crystal & symmetry & theory & result \\
\hline
rutile-type iron dioxide & - & r²SCAN+U & conventional cell volume 60.60 Å³; number of atoms in the cell 6; volume per atom 10.10 Å³ \\
beta-PdBi$_{2}$ & - & r²SCAN+rVV10 & cell volume V (6 atoms) 147.7 Å³ \\
SrMg5 & P6/mmm & MACE-MPA-0 (machine-learned potential) & conventional cell volume 167.6 Å³; number of atoms in the cell 6 \\
rhombohedral HgZnSeTe & #160 & PET-MAD-S 1.6 (machine-learned potential) & volume of the conventional unit cell (hexagonal axes) 347.9 Å³; number of atoms in the cell 12 \\
rhombohedral Sc$_{2}$MgHf$_{2}$ & #166 & r2SCAN meta-GGA & unit cell volume (hexagonal axes) 351.3 Å³; number of formula units Z 3 \\
cubic Mg$_{2}$AuRh & #225 & MACE-MPA-0 (machine-learned potential) & volume of the conventional unit cell (Z = 4) 261.4 Å³; volume per atom 16.34 Å³ \\
tetragonal InAl$_{3}$P$_{2}$Sb$_{2}$ & #115 & LAK & volume of the unit cell 215.6 Å³; number of formula units Z 1; volume per atom 26.95 Å³ \\
monoclinic PbCd$_{5}$S$_{3}$Se$_{3}$ & #8 & SevenNet-0+D3(BJ) (machine-learned potential) & unit cell volume 675.1 Å³; number of atoms in the cell 24 \\